Simulation summary

DFT-r2SCAN gives Al₅P₃Te₃ [P6₃, #173] a unit cell volume (66 atoms) of 1892 Å³.
DFT-PBEsol predicts that LaCe2In2 [Imm2] has a unit cell volume (Z = 2) of 285.8 Å³ and a volume per atom of 28.58 Å³.